With AM05, we obtain for D024 HfPd3 (P63/mmc) a unit cell volume of 246.2 Å³, a number of atoms in the cell of 16 and a volume per atom of 15.39 Å³.
With r²SCAN+SOC, we obtain for Ti2In (Cmcm) a unit cell volume of 220.5 Å³ and a number of formula units Z of 4.
Calculations on L12 Pd3Sn with LDA yield a unit cell volume (Z = 1) of 61.08 Å³ and a volume per atom of 15.27 Å³.
Calculations on Ag2NiO2 (R-3m) with PBEsol yield a cell volume (hexagonal axes, 15 atoms) of 175.8 Å³ and a volume per atom of 11.72 Å³.
Calculations on CdMgSe2 (Cmc21) with r2SCAN yield a cell volume V of 411.2 Å³ and a number of formula units Z of 4.
Calculations on LuTaN2 (P63/mmc) with optB88-vdW yield a unit cell volume (8 atoms) of 94.18 Å³.
Calculations on Ni3Mo2N4 (P-31m) with r2SCAN yield a unit cell volume of 351.4 Å³ and a number of atoms in the cell of 36.
With rev-vdW-DF2, we obtain for GaAl4P2As3 (I-4m2) a unit-cell volume of 443.7 Å³ and a number of formula units Z of 2.
With PET-MAD-S 1.6 (machine-learned potential), we obtain for InW3 (Fm-3m) a unit cell volume of 270.2 Å³ and a number of atoms in the cell of 16.
Calculations on Ni3Pd (Fmmm) with PBEsol yield a volume of the unit cell of 184.5 Å³ and a number of formula units Z of 4.
Calculations on Cd13TeS12 (R-3) with r²SCAN+rVV10 yield a cell volume V (hexagonal axes, Z = 3) of 1606 Å³.
Calculations on Ba5Ge4S3 (P21/m) with r2SCAN yield a conventional cell volume (24 atoms) of 786.7 Å³.
With PBEsol, we obtain for rock-salt AgBr (Fm-3m) a unit-cell volume of 182.5 Å³ and a number of atoms in the cell of 8.
With PET-OMat-S+D3(BJ) (machine-learned potential), we obtain for MgSb2O6 (P42/mnm) a volume of the unit cell (18 atoms) of 205.7 Å³.
With r2SCAN, we obtain for BeHgGe2N4 (C222) a unit-cell volume of 258.4 Å³, a number of atoms in the cell of 16 and a volume per atom of 16.15 Å³.
Calculations on AgCu2SbSe4 (I-42m) with r2SCAN yield a volume of the unit cell (Z = 2) of 386.4 Å³.
With PBEsol, we obtain for BaHg2P2 (P-3m1) a cell volume (5 atoms) of 124.3 Å³.
With r2SCAN, we obtain for Ba2SiTe4 (Ama2) a cell volume of 1108 Å³ and a number of formula units Z of 4.
With MACE-MPA-0+D3(BJ) (machine-learned potential), we obtain for Cs2MnF4 (Fmmm) a unit cell volume (Z = 4) of 575.4 Å³.
Calculations on VO2(B) (C2/m) with HSE06 yield a cell volume of 271.0 Å³ and a number of formula units Z of 8.
With LDA, we obtain for LaSiO (R-3m) a unit cell volume (hexagonal axes, 18 atoms) of 334.1 Å³ and a volume per atom of 18.56 Å³.
Calculations on CSi3O8 (R3m) with SevenNet-l3i5+D3(BJ) (machine-learned potential) yield a volume of the conventional unit cell (hexagonal axes) of 547.7 Å³, a number of formula units Z of 3 and a volume per atom of 15.22 Å³.
Calculations on NaCl-type LaS with PBE yield a unit-cell volume of 204.9 Å³ and a number of formula units Z of 4.
Calculations on Ir2Co2NiAl5 (P2/m) with PET-OMat-S (machine-learned potential) yield a cell volume of 126.1 Å³, a number of atoms in the cell of 10 and a volume per atom of 12.61 Å³.